DFT results

orthorhombic TlCo3O6 (Cmcm) | r²SCAN | cell volume V: 454.4 Å³ | number of atoms in the cell: 40 | volume per atom: 11.36 Å³
GeS2 (P42/nmc) | PET-MAD-S 1.6+D3(BJ) (machine-learned potential) | cell volume V: 134.3 Å³ | number of atoms in the cell: 6 | volume per atom: 22.38 Å³
hexagonal AuCuSn2 (P-6m2) | r²SCAN | cell volume V (8 atoms): 165.9 Å³
HfSiSe (P4/nmm) | r2SCAN+rVV10 | cell volume V: 107.9 Å³ | number of atoms in the cell: 6 | volume per atom: 17.98 Å³
ZrSi2O6 (C2) | GGA-PBE | cell volume V: 293.9 Å³ | number of atoms in the cell: 18
orthorhombic Y3Pd2Au (Cmmm) | r²SCAN | cell volume V (Z = 2): 263.8 Å³
monoclinic AcSiO2N (P2_1) | r²SCAN | cell volume V (Z = 2): 150.3 Å³ | volume per atom: 15.03 Å³
Mg5CdHfO8 (Immm) | MACE-MPA-0 (machine-learned potential) | cell volume V: 343.4 Å³ | number of atoms in the cell: 30 | volume per atom: 11.45 Å³
hexagonal Ta5Ga3C (P6_3/mcm) | GGA-PBE | cell volume V: 276.7 Å³ | number of formula units Z: 2
rhombohedral Lu15In4TiN20 (R3m) | r²SCAN | cell volume V (hexagonal axes, 120 atoms): 1552 Å³ | volume per atom: 12.93 Å³
triclinic KAg2NpBr8 (P-1) | r2SCAN+rVV10 | cell volume V (Z = 1): 382.3 Å³
tetragonal Tl8SeSBr4 (I-4) | r²SCAN | cell volume V (28 atoms): 928.5 Å³ | volume per atom: 33.16 Å³
cubic NaCaHgBi (F-43m) | r2SCAN+rVV10 | cell volume V (Z = 4): 438.7 Å³ | volume per atom: 27.42 Å³
hexagonal Rb2CuMoCl6 (P-6m2) | r2SCAN+rVV10 | cell volume V (Z = 2): 489.2 Å³ | volume per atom: 24.46 Å³
rhombohedral Sr2NiZrO6 (R-3) | r²SCAN | cell volume V (hexagonal axes, Z = 3): 361.8 Å³
FeCoPdCu (Pmmm) | EAM (force field) (remark: doubtful: it relaxed to a cell whose proportions differ from the given one's by over 8%) | cell volume V: 50.11 Å³ | number of atoms in the cell: 4 | volume per atom: 12.53 Å³